Computed values

CoPa2MoO8 (I-4) was studied in r²SCAN+U, where its M_tot equals 1.00 μB per formula unit.

MgAl2GeN4 (Pmn2_1) was studied in r²SCAN, where its M_tot equals 0.00 μB per formula unit.

Within PBE+U, MnTa2O6 (manganese tantalate) (P4_2/mnm) is found to have a M_tot of 0.00 μB per formula unit.

PbI2 (lead iodide) (P6_3mc) was studied in GGA-PBE, where its M_tot equals 0.00 μB per formula unit.

NiSn (Pmmn) was studied in r²SCAN, where its M_tot equals 0.00 μB per formula unit.

KVO2 (P4/mmm) was studied in GGA-PBE (remark: another spin order may be lower), where its M_tot equals 2.0 μB per formula unit.

Within r²SCAN, Sc6Nb2C7H (Fm-3m) is found to have a M_tot of 0.00 μB per formula unit.

Within vdW-DF-cx, Cu3GeO4 (Cm) is found to have a M_tot of 0.00 μB per formula unit.

CoAgRu6 (P2/m) was studied in r²SCAN (remark: another spin order may be lower), where its M_tot equals 2.12 μB per formula unit.

CaTeO4 (calcium tellurate) (Pbcn) was studied in r²SCAN, where its M_tot equals 0.00 μB per formula unit.

Ba3YCu4O8 (P4/mmm) was studied in r²SCAN (remark: the magnetic order is undecided), where its M_tot equals 0.30 μB per formula unit.

Within GGA-PBEsol, RuCo5Ni (Cm) (remark: another spin order may be lower) is found to have a M_tot of 8.45 μB per formula unit.

Within DFT-LDA, Ni2Cu3 (R-3m) is found to have a M_tot of 0.00 μB per formula unit.

Within r²SCAN, KZr4Se5 (P63/mmc) is found to have a M_tot of 0.54 μB per formula unit.

Within r²SCAN+U, Li2Mn5Si5O16 (P1) (remark: the magnetic order is undecided) is found to have a M_tot of 5.00 μB per formula unit.

Within GGA-PBEsol, PuSF (P4/nmm) is found to have a M_tot of 5.00 μB per formula unit.

Fe3Zn (Pm-3m) was studied in GGA-PBEsol, where its M_tot equals 6.71 μB per formula unit.

Within r²SCAN, Li2CoIn8 (P4/mmm) is found to have a M_tot of 0.00 μB per formula unit.

Within DFT-LDA, perovskite YTiO3 (Pnma) (remark: in its own antiferromagnetic order) is found to have a M_tot of 0.00 μB per formula unit.

Within GGA-PBEsol, Fe2CoPt2 (I4mm) (remark: doubtful; another spin order may be lower) is found to have a M_tot of 7.78 μB per formula unit.

Within r²SCAN, ThCoGeN (P4/nmm) is found to have a M_tot of 0.00 μB per formula unit.

CsPrTeBr2 (Pnma) was studied in r²SCAN+rVV10 (remark: 4f moments left out), where its M_tot equals 0.00 μB per formula unit.

Within r²SCAN+rVV10, Mg2CdZnTe4 (Cm) is found to have a M_tot of 0.00 μB per formula unit.

Mg2MnI6 (P-31m) was studied in LAK (remark: other calculations of this phase find no net moment), where its M_tot equals 5.00 μB per formula unit.